At the r2SCAN level, AgVF6 (space group C2/m) shows a unit cell volume (16 atoms) of 230.4 Å³. According to rev-vdW-DF2, AgTeO3 (space group C2/m) has a volume of the unit cell (Z = 4) of 326.6 Å³ and a volume per atom of 16.33 Å³. At the LDA level, Zr4AgC2Bi (space group P-6m2) shows a volume of the unit cell of 136.2 Å³, a number of atoms in the cell of 8 and a volume per atom of 17.02 Å³. According to r2SCAN, hexagonal osmium diboride has a conventional cell volume of 54.21 Å³ and a number of formula units Z of 2. At the rev-vdW-DF2 level, Ge2O3 (space group R-3) shows a unit cell volume (hexagonal axes, 30 atoms) of 413.7 Å³ and a volume per atom of 13.79 Å³. According to r²SCAN+rVV10, bromine(V) fluoride (space group I4) has a unit cell volume of 165.4 Å³ and a number of formula units Z of 2. According to r2SCAN, Pt5RuZn4 (space group P4/mmm) has a cell volume V (Z = 1) of 144.7 Å³. At the r²SCAN+U level, CsAlVO(PO4)2·H2O (space group P21/c) shows a unit cell volume of 886.7 Å³ and a number of atoms in the cell of 68. At the PBEsol level, TaNi2 (space group Fmmm) shows a unit-cell volume of 153.2 Å³ and a number of formula units Z of 4. According to LDA, Pb3SnS4 (space group Cmmm) has a unit cell volume (16 atoms) of 385.6 Å³. At the r2SCAN level, LaPtPdAu (space group Pmmm) shows a volume of the unit cell (4 atoms) of 78.07 Å³. At the r2SCAN level, Li3La3Ir2O12 (space group P1) shows a unit-cell volume (Z = 1) of 239.8 Å³.